{"formula": "Sb3O2S2", "sg": "C2/m", "xc": "r²SCAN+rVV10", "formation energy [eV per atom]": -0.76}
{"formula": "C₁₂H₂₆S₂", "sg": "No. 2", "xc": "r²SCAN+rVV10", "distance to the next valence band [eV]": 0.49}
{"formula": "amorphous In51Si27Ge22 oxide", "xc": "r²SCAN+rVV10", "remark": "a learned potential made the glass; this method failed its lab check; its conductivities tend to be low", "Allen-Feldman thermal conductivity at 300 K [W/(m K)]": 0.632, "thermal diffusivity at 300 K [mm²/s]": 0.281}
{"formula": "CaIrZnAl", "sg": "No. 12", "xc": "r2SCAN", "elastic constant (C44) [GPa]": 37.2, "elastic constant (C55) [GPa]": 29.9, "elastic constant (C66) [GPa]": 30.5, "elastic constant (C15) [GPa]": -3.0, "elastic constant (C25) [GPa]": -0.3, "elastic constant (C35) [GPa]": 7.0}
{"formula": "ZnS0.5625Te0.4375/Hg0.5Zn0.5S on GaAs(001)", "xc": "HSE06 + SOC", "electron barrier from the first layer into the second [eV]": -1.351, "hole barrier from the first layer into the second [eV]": 0.728, "theoretical first layer's gap [eV]": 2.200, "theoretical second layer's gap [eV]": 1.577}
{"formula": "ScPtZnIn", "sg": "F-43m", "xc": "r2SCAN", "volume [Å³ per atom]": 17.5}
{"formula": "Y₃Sc₂Ga₃O₁₂ garnet", "case": "point defect Cuᵢ", "xc": "the study of a defect (r²SCAN, against HSE06's band edges)", "defect's formation energy in mid-gap, under the growth that favours it [eV]": 3.17, "mid-gap cost of interstitial Cu from its element [eV]": 3.17}
{"formula": "RbAc₂IrO₆(O₂)", "sg": "No. 10", "xc": "r2SCAN", "sizes of spin moments (with spin-orbit coupling, Ir) [μB]": 0.66}
{"formula": "LaCo₁₄B₂", "sg": "No. 139", "xc": "r2SCAN", "volume [Å³ per atom]": 11.5}
{"formula": "LaYRu₂Zn", "sg": "No. 44", "xc": "r2SCAN", "field gradient Vzz (La) [×10²¹ V/m²]": 5.65, "field gradient's asymmetry (La)": 0.73, "quadrupole coupling size (La) [MHz]": 28.2, "highest NQR line (La) [MHz]": 5.69, "field gradient Vzz (Y) [×10²¹ V/m²]": 6.45, "field gradient's asymmetry (Y)": 0.87}
{"formula": "CoPd2Ni", "sg": "R3m", "case": "(11-20) surface, 6.6 Å film", "xc": "PET-OMat-S (machine-learned potential)", "surface energy [J/m²]": 1.70}
{"formula": "KGe3As3", "sg": "Pnma", "xc": "r²SCAN+rVV10", "density [g/cm³]": 4.51, "energy above competing phases [meV/atom]": 13, "cohesive energy [eV/atom]": 3.43}